[r2SCAN with spin–orbit coupling] Tl2CS3 (C2/c): intrinsic conductivity normalised by the scattering time τ along the axis of highest σ at 900 K = 0.00090 ×10¹⁸ per Ω m s, σ/τ (no doping, second principal direction, T = 900 K) = 0.00085 ×10¹⁸ per Ω m s, undoped σ/τ along the least conducting axis at 900 K = 0.00054 ×10¹⁸ per Ω m s
[r2SCAN with spin–orbit coupling] Ca3BiAs (Pmmn) (remark: The undoped crystal's own electrons and holes change the coefficient by 10 μV/K or more up to 10¹⁹ per cm³ at 900 K, and the second set's often at heavier doping and lower temperature too. Those values, of which some even have their sign reversed, hang on the gap, and on giving electrons and holes the same relaxation time. r2SCAN usually makes a gap too narrow. HSE06 gives these bands a gap of 0.90 eV): intrinsic conductivity normalised by the relaxation time τ at 600 K = 0.0043 ×10¹⁸ per Ω m s, intrinsic conductivity normalised by the relaxation time τ at 900 K = 0.092 ×10¹⁸ per Ω m s